Computed values

compound, symmetry, method, "bromine 4p band centre (filled states only, Fermi level at zero) [eV]"
MnPb2NaBr8, "P2/m, #10", r²SCAN+U+rVV10, -1.76